* Rh4InSe8 (I-4m2, no. 119), Te on the Se site (4-fold site), site fraction 1/16: BEEF-vdW (remark: doubtful: it includes the strain energy of another functional's geometry) substitution energy E_sub 0.27 eV
* Pb4SnSe2Te3 (Fmm2, no. 42), Sb on the Pb site (site 3 of 4), site fraction 1/12: MACE-MPA-0 (machine-learned potential) (remark: doubtful) substitution energy E_sub 1.00 eV
* lead diselenide (PbSe2) (I4/mcm, no. 140), P on the Se site, site fraction 1/16: PBEsol+SOC (remark: doubtful: it includes the strain energy of another functional's geometry) substitution energy E_sub 0.80 eV
* Mg2Sc3Pd3 (P6_3/mcm, no. 193), Lu on the Sc site, site fraction 1/12: HSE substitution energy E_sub -0.06 eV
* HfCr6P4 (P-6m2), Sb substituting for P (6-fold site), 1 in 12: PET-OMat-S (machine-learned potential) substitution energy E_sub 2.71 eV
* HfWSi2C4 (P3m1, no. 156), In on the Si site (site 1 of 2), site fraction 1/8: optB88-vdW (remark: doubtful: it includes the strain energy of another functional's geometry) substitution energy E_sub 2.67 eV
* Ba5Sb4 (P2_1/c, no. 14), Bi on the Sb site (7-fold site), site fraction 1/16: PET-OMat-S (machine-learned potential) substitution energy E_sub 0.35 eV
* InGaSe2 (Pmm2, no. 25), Cd on the Ga site (site 2 of 2), site fraction 1/8: rVV10 substitution energy E_sub 0.68 eV
* IrIn8O8 (I4/mmm, no. 139), Ge on the In site (site 2 of 2), site fraction 1/16: r²SCAN substitution energy E_sub -0.37 eV
* CrIr3 (Pm-3m, no. 221), Nb on the Cr site, site fraction 1/8: MACE-MPA-0 (machine-learned potential) substitution energy E_sub -1.15 eV
* MgYIn (P31m, no. 157), Al on the Mg site, site fraction 1/9: GGA-PBEsol substitution energy E_sub 0.19 eV
* triclinic CuWO4 (P-1), Rh substituting for Cu, 1 in 4: BLYP (remark: not the ground state; doubtful: it includes the strain energy of another functional's geometry) substitution energy E_sub -0.79 eV
* La3InO6 (Cmc2_1, no. 36), Cd on the In site, site fraction 1/4: HSE substitution energy E_sub 2.89 eV
* LaNiN (P4_2/mmc, no. 131), P on the N site, site fraction 1/8: GGA-PBEsol substitution energy E_sub 1.30 eV
* Ti3Rh2In3 (P-62m, no. 189), Ta on the Ti site, site fraction 1/9: vdW-DF-cx (remark: doubtful: it includes the strain energy of another functional's geometry) substitution energy E_sub 1.00 eV
* Y4TaN5 (I4, no. 79), O on the N site (6-fold site), site fraction 1/20: GGA-PBEsol substitution energy E_sub -2.22 eV